Simulation summary

| Formula | Space group | Case | Theory | Remark | Thermoelectric power (TEP) at 900 K with doping of 1e+18 per cubic centimetre [uV/K] | Thermoelectric power (TEP) at 900 K with doping of 1e+19 per cubic centimetre [uV/K] | Thermoelectric power (TEP) at 900 K with doping of 1e+20 per cubic centimetre [uV/K] | Thermoelectric power (TEP) at 900 K with doping of 1e+21 per cubic centimetre [uV/K] |
|---|---|---|---|---|---|---|---|---|
| WO3 (tungstia) | Im-3 | free carriers (electrons) | r2SCAN + SOC | The undoped crystal's own electrons and holes change the coefficient by 10 μV/K or more up to 10¹⁸ per cm³ at 900 K, and the second set's often at heavier doping and lower temperature too. Those values hang on the gap, and on giving electrons and holes the same relaxation time. r2SCAN usually makes a gap too narrow. HSE06 gives these bands a gap of 1.89 eV | -607 | -458 | -273 | -110 |